| Crystal | Symmetry | Theory | Result |
|---|---|---|---|
| hexagonal ZrCo6P4 | P-6m2, No. 187 | PBEsol+DMFT | γ 24.90 mJ/(mol K²) |
| orthorhombic GeV2O4F2 | Pnma, No. 62 | r²SCAN+U | molar heat capacity at constant volume at 50 K 17.1 J/(mol K); molar heat capacity at constant volume at 100 K 59.4 J/(mol K); molar heat capacity at constant volume at 200 K 127.8 J/(mol K); molar heat capacity at constant volume at 298 K 165.6 J/(mol K); molar heat capacity at constant volume at 600 K 206.1 J/(mol K); molar heat capacity at constant volume at 1000 K 216.9 J/(mol K) |